LAK gives BaCa2PSb (space group P4mm) a volume of the unit cell (Z = 1) of 195.7 Å³.
DFT (r2SCAN) gives Hf$_{2}$MgNZr (space group P4/mmm) a unit-cell volume (5 atoms) of 89.70 Å³.
DFT (r2SCAN) gives BaIn$_{6}$O$_{12}$Sr$_{2}$ (space group P-6) a unit cell volume of 286.7 Å³ and a number of atoms in the cell of 21.
DFT (r2SCAN) predicts that Ga$_{5}$InP$_{6}$ (space group R3) has a unit cell volume (hexagonal axes) of 759.6 Å³ and a number of formula units Z of 3.
DFT (PBE) predicts that MgO (space group Cmc21) has a conventional cell volume of 97.12 Å³ and a number of atoms in the cell of 8.
HSEsol predicts that CoNi$_{3}$Pd$_{2}$ (space group P3m1) has a cell volume V of 73.65 Å³ and a number of formula units Z of 1.
PET-OMAD-S+D3(BJ) (machine-learned potential) gives AsBi$_{2}$ScSe$_{4}$Te$_{2}$ (space group Cm) a unit cell volume (20 atoms) of 510.9 Å³ and a volume per atom of 25.54 Å³.
r²SCAN0 gives K$_{3}$O$_{8}$P$_{2}$Sm (space group P2$_{1}$/m) a cell volume V (28 atoms) of 390.9 Å³.
SevenNet-l3i5 (machine-learned potential) predicts that O$_{4}$TaTi (space group Cmmm) has a unit cell volume of 137.6 Å³ and a number of formula units Z of 2.
DFT (r2SCAN) predicts that AgO$_{3}$P (space group C2/m) has a unit-cell volume of 218.4 Å³ and a number of atoms in the cell of 20.
hybrid DFT (HSE06) gives Ag$_{3}$O$_{4}$PdY (space group Cmce) a volume of the unit cell of 1056 Å³, a number of atoms in the cell of 72 and a volume per atom of 14.66 Å³.
SevenNet-l3i5 (machine-learned potential) gives CaMgO$_{2}$ (space group R-3m) a cell volume (hexagonal axes, Z = 3) of 141.9 Å³.
DFT (PBEsol) gives Al$_{4}$AsGa$_{4}$Sb$_{7}$ (space group R3m) a unit cell volume (hexagonal axes) of 1350 Å³, a number of formula units Z of 3 and a volume per atom of 28.12 Å³.
PET-OMAD-S (machine-learned potential) gives As$_{4}$B$_{2}$In$_{3}$Sb (space group Imm2) a volume of the unit cell of 452.1 Å³, a number of atoms in the cell of 20 and a volume per atom of 22.60 Å³.
WC gives PbS$_{2}$Sn (space group R-3m) a volume of the unit cell (hexagonal axes, Z = 3) of 295.2 Å³.
DFT (r2SCAN) gives BiScZn (space group I4/mmm) a volume of the conventional unit cell of 280.3 Å³ and a number of atoms in the cell of 12.
DFT (PBEsol) predicts that LiYAl4 (space group P-3m1) has a cell volume V of 227.8 Å³ and a number of formula units Z of 2.
DFT (PBE) gives As$_{2}$Cs$_{4}$Hg (space group R-3m) a unit cell volume (hexagonal axes) of 1040 Å³ and a number of atoms in the cell of 21.
r²SCAN+rVV10 gives Ag$_{7}$Cu (space group P4/mmm) a unit-cell volume (8 atoms) of 130.2 Å³.
PBE+D3(BJ) predicts that epsilon-InSe (space group P-6m2) has a volume of the conventional unit cell (Z = 4) of 233.5 Å³.
Stillinger-Weber (force field) predicts that Zn3CdSSeTe2 (space group Cm) has a volume of the conventional unit cell of 417.0 Å³ and a number of formula units Z of 2.
DFT (r2SCAN) gives Ba2IrZnO6 (space group Fm-3m) a volume of the unit cell of 533.6 Å³ and a number of atoms in the cell of 40.
DFT (r2SCAN) gives MoNbTa (space group I4mm) a cell volume of 102.7 Å³, a number of atoms in the cell of 6 and a volume per atom of 17.11 Å³.
rev-vdW-DF2 gives F$_{6}$KMgRh (space group Pnma) a unit-cell volume (Z = 4) of 503.6 Å³ and a volume per atom of 13.99 Å³.
DFT (r2SCAN) predicts that Ag2TiS3 (space group Cmc21) has a conventional cell volume of 540.6 Å³ and a number of formula units Z of 4.
PET-MAD-S 1.6+D3(BJ) (machine-learned potential) predicts that SbSF (space group Pnma) has a volume of the unit cell of 224.1 Å³ and a number of formula units Z of 4.
DFT (r2SCAN) gives Li3MgTaO5 (space group P-1) a cell volume of 184.8 Å³, a number of atoms in the cell of 20 and a volume per atom of 9.240 Å³.
hybrid DFT (HSE06) predicts that BaTe3 (space group P-421m) has a unit cell volume of 285.1 Å³ and a number of formula units Z of 2.
r²SCAN+rVV10 predicts that BaCl$_{6}$Zn$_{2}$ (space group P2) has a volume of the conventional unit cell (Z = 1) of 243.7 Å³.
r²SCAN+rVV10 gives CaF$_{6}$Ge (space group R-3) a unit cell volume (hexagonal axes, Z = 3) of 319.4 Å³.
r²SCAN+rVV10 gives Tl2ZrTe3 (space group P21/m) a unit cell volume (12 atoms) of 396.6 Å³.
DFT (r2SCAN) gives GeOsZr (space group P-62m) a unit cell volume of 149.6 Å³ and a number of formula units Z of 3.